DFT results

monoclinic CdZnTe2 [Cm, #8], H interstitial (H_i) by DD-RSH-CAM -> transition level (+1/-1) above Ev 1.18 eV, transition level (+1/-1) below Ec 1.10 eV
chalcopyrite MgGeAs2, Ge-site vacancy (VGe) by r2SCAN with HSE06 band edges (remark: further charges may be stable) -> double donor level (+2/+1) above Ev 0.20 eV, double donor level (+2/+1) below Ec 1.30 eV, donor level (+1/0) above Ev 0.21 eV, donor level (+1/0) below Ec 1.30 eV, transition level (0/-2) above Ev 1.30 eV, transition level (0/-2) below Ec 0.21 eV
rhombohedral LaMg3Bi3 [R-3, #148], Ca-for-La substitution (CaLa) by HSE06 hybrid DFT -> acceptor level (0/-1) above Ev 0.01 eV, acceptor level (0/-1) below Ec 1.03 eV
rhombohedral CaSi(BO3)2 [R-3, #148], P-for-Si substitution (PSi) by r2SCAN with HSE06 band edges -> transition level (+1/-1) above Ev 5.35 eV, transition level (+1/-1) below Ec 2.50 eV
pre-perovskite PbTiO3 [I4/m, #87], Ti-site vacancy (VTi) by HSE06 hybrid DFT -> transition level (+2/0) above Ev 0.64 eV, transition level (+2/0) below Ec 2.87 eV, transition level (0/-2) above Ev 1.48 eV, transition level (0/-2) below Ec 2.04 eV, transition level (-2/-4) above Ev 2.08 eV, transition level (-2/-4) below Ec 1.43 eV
orthorhombic Zn7P10 [Fdd2, #43], Ge-for-P substitution (GeP), 16b site (0.05, 0.37, 0.6) by DD-RSH-CAM -> donor level (+1/0) above Ev 0.42 eV, donor level (+1/0) below Ec 1.65 eV, acceptor level (0/-1) above Ev 0.53 eV, acceptor level (0/-1) below Ec 1.54 eV
monoclinic C8H8O2 [P2_1/c, #14], F-for-O substitution (FO), crystallographic site 4e, x/a = 0.11, y/b = 0.05, z/c = 0.87 by HSE06 hybrid DFT -> transition level (+1/-1) above Ev 1.96 eV, transition level (+1/-1) below Ec 1.73 eV
ZnO, H-Cu pair (H_i–Cu_Zn) by HSE06 hybrid DFT -> donor level (+1/0) above Ev 1.70 eV, donor level (+1/0) below Ec 0.83 eV
orthorhombic Ca3AlP3 [Pnma, #62], Ca-site vacancy (VCa), crystallographic site 4c, frac. coords. [0.35, 0.25, 0.0] by HSE06 hybrid DFT (remark: further charges may be stable) -> transition level (+2/-1) above Ev 0.36 eV, transition level (+2/-1) below Ec 1.20 eV, double acceptor level (-1/-2) above Ev 0.38 eV, double acceptor level (-1/-2) below Ec 1.18 eV
trigonal Li4P2S6 [P-3m1, #164], As-for-S substitution (AsS), atomic position 6i: 0.23, 0.77, 0.24 by r2SCAN with HSE06 band edges -> triple donor level (+3/+2) above Ev 0.23 eV, triple donor level (+3/+2) below Ec 3.49 eV, double donor level (+2/+1) above Ev 0.48 eV, double donor level (+2/+1) below Ec 3.24 eV, donor level (+1/0) above Ev 1.28 eV, donor level (+1/0) below Ec 2.45 eV
clinopyroxene CaZnGe2O6 [C2/c, #15], H interstitial (H_i) by r2SCAN with HSE06 band edges -> transition level (+1/-1) above Ev 3.87 eV, transition level (+1/-1) below Ec 0.64 eV
cassiterite (SnO2), Ga-Ga pair (GaSn–GaSn) by r2SCAN meta-GGA -> acceptor level (0/-1) above Ev 0.01 eV, double acceptor level (-1/-2) above Ev 0.63 eV